Simulation summary

| crystal | symmetry | theory | result |
|---|---|---|---|
| ZnBeO2 | I-42d | r2SCAN | average on-site force constant of Zn 195 N/m; average on-site force constant of Be 238 N/m; average on-site force constant of O 263 N/m |
| La5Ta2O12 | C2/m | r2SCAN | average on-site force constant of La 195 N/m; average on-site force constant of Ta 421 N/m; average on-site force constant of O 156 N/m |
| BaSm2S4 | Pnma | r²SCAN+rVV10 | average on-site force constant of Ba 75 N/m; average on-site force constant of Sm 132 N/m; average on-site force constant of S 96 N/m |
| Sr3AsN | Pnma | r²SCAN+rVV10 | average on-site force constant of Sr 82 N/m; average on-site force constant of As 60 N/m; average on-site force constant of N 98 N/m |
| Ag2Al2TeSe3 | C2 | r²SCAN+rVV10 | average on-site force constant of Ag 49 N/m; average on-site force constant of Al 162 N/m; average on-site force constant of Te 133 N/m; average on-site force constant of Se 135 N/m |
| Na2NiV2O4F6·2H2O | P21/c | r²SCAN+U | average on-site force constant of Na 57 N/m; average on-site force constant of Ni 199 N/m; average on-site force constant of V 708 N/m; average on-site force constant of O 388 N/m; average on-site force constant of H 277 N/m; average on-site force constant of F 126 N/m |
| Li6Sr3Ta2O11 | Pmma | r2SCAN | average on-site force constant of Li 73 N/m; average on-site force constant of Sr 142 N/m; average on-site force constant of Ta 581 N/m; average on-site force constant of O 191 N/m |
| Mg3B7O13Br | F-43c | r2SCAN | average on-site force constant of Mg 147 N/m; average on-site force constant of B 541 N/m; average on-site force constant of O 431 N/m; average on-site force constant of Br 43 N/m |